| compound | space group | method | electronic heat capacity coefficient [mJ/(mol K²)] |
|---|---|---|---|
| WNbCSn | P-3m1 | PBEsol+DMFT | 5.744 |
| V2HfB6 | P6/mmm | PBEsol+DMFT | 10.161 |
| SnPd3 | Fm-3m | PBEsol+DMFT | 3.400 |
| CoIrCr4Si2 | P-4m2 | PBEsol+DMFT | 61.384 |